First-principles data

CaFe2O4-type CaCo₂O₄ by PET-OMat-S (machine-learned potential) → conventional cell volume 268.8 Å³, number of atoms in the cell 28, volume per atom 9.601 Å³
GaAlNBi [No. 31] by rev-vdW-DF2 → volume of the unit cell (Z = 2) 159.4 Å³, volume per atom 19.92 Å³
Hf [Im-3m] by optB88-vdW → cell volume (2 atoms) 44.22 Å³, volume per atom 22.11 Å³
Zn₂HfGeO₆ [No. 146] by SevenNet-0 (machine-learned potential) → unit cell volume (hexagonal axes) 333.7 Å³, number of atoms in the cell 30
YCuTe₂O₈ [No. 2] by r²SCAN → cell volume (12 atoms) 154.3 Å³
ScZn2GaAl [Imm2] by r²SCAN → conventional cell volume 168.8 Å³, number of atoms in the cell 10
Ba₃SrH₆N₂Se₁₂ [No. 174] by PBE → cell volume V (24 atoms) 586.4 Å³
Ba₂Mg₂CuP₃ [No. 194] by r²SCAN → unit cell volume (16 atoms) 390.9 Å³
Nb₃Cu₃C [No. 227] by r²SCAN → unit-cell volume 1529 Å³, number of formula units Z 16, volume per atom 13.65 Å³
Zr₂SiGeO₈ [No. 119] by SCAN+rVV10 → unit cell volume 271.2 Å³, number of formula units Z 2, volume per atom 11.30 Å³
SnPbGe₂Si₈ [No. 1] by LDA → volume of the unit cell 263.9 Å³, number of atoms in the cell 12
MgTl₂SiTe₂Se₂ [No. 5] by HSE06 → cell volume V 487.2 Å³, number of atoms in the cell 16
NbFeSb half-Heusler by BEEF-vdW → volume of the unit cell 213.2 Å³, number of atoms in the cell 12
Sc₂Ti₂MoAl₃ [No. 22] by PET-OMAD-S (machine-learned potential) → unit-cell volume (Z = 4) 542.8 Å³
Ti₃Fe₃C [No. 227] by PBE → volume of the conventional unit cell (Z = 16) 1392 Å³
tolbachite (CuCl₂) by r2SCAN+D4 → volume of the conventional unit cell (6 atoms) 129.8 Å³